Task: estimate the PET-OMAD-S+D3(BJ) (machine-learned potential) result for C6H10BrNPbS2 (space group P-1).
Answer: volume of the conventional unit cell 458.5 Å³ and number of atoms in the cell 42

Task: estimate the r2SCAN+U result for Cu2MgMn4(PO4)6 (space group P1).
Answer: unit cell volume 439.9 Å³ and number of formula units Z 1

Q: What does PBE give for A15 V$_3$Sb?
A: The unit cell volume is 120.0 Å³, the number of formula units Z is 2 and the volume per atom is 15.00 Å³.

Q: What does vdW-DF-C09 give for rhombohedral Ru$_2$PtNi$_2$Si$_{10}$ (space group R3m)?
A: The cell volume V (hexagonal axes) is 661.3 Å³, the number of atoms in the cell is 45 and the volume per atom is 14.69 Å³.